Simulation summary

formula  symmetry  theory  mean distance from Mg to its 6 nearest neighbours [Å]  mean distance from Zn to its 6 nearest neighbours [Å]
MgZn3Ag2F10  Cm  hybrid DFT (HSE06)  2.012  2.054